DFT results

Mn2RuZnC (P4/mmm) was studied in DFT-LDA (remark: not the ground state), where its volume of the conventional unit cell (5 atoms) equals 55.26 Å³ and its volume per atom equals 11.05 Å³.
C10H18N2O7 (Pc) was studied in r2SCAN+rVV10, where its volume of the conventional unit cell (74 atoms) equals 560.9 Å³.
Au$_{3}$Al$_{2}$GaSe$_{6}$ (gold aluminum gallium selenide) (Cm, no. 8) was studied in revPBE, where its volume of the conventional unit cell (Z = 2) equals 674.4 Å³.
Within r2SCAN+D3(BJ), SSe$_{7}$Ti$_{3}$W (P3m1, no. 156) is found to have a volume of the conventional unit cell of 256.6 Å³ and a number of formula units Z of 1.
ordered Na$_{0.75}$Li$_{0.25}$S (C222, no. 21) was studied in DFT (PBEsol), where its volume of the conventional unit cell (16 atoms) equals 417.1 Å³.
Y$_{3}$B$_{2}$ (yttrium boride) (Pmma, no. 51) was studied in r2SCAN meta-GGA, where its volume of the conventional unit cell equals 211.5 Å³, its number of formula units Z equals 2 and its volume per atom equals 21.15 Å³.
SrGa2O4 (Pnma) was studied in r2SCAN meta-GGA, where its volume of the conventional unit cell (Z = 4) equals 307.7 Å³ and its volume per atom equals 10.99 Å³.
CdBeS$_{2}$ (cadmium beryllium sulfide) (Pna2$_{1}$, no. 33) was studied in DFT (PBEsol), where its volume of the conventional unit cell equals 298.2 Å³, its number of formula units Z equals 4 and its volume per atom equals 18.64 Å³.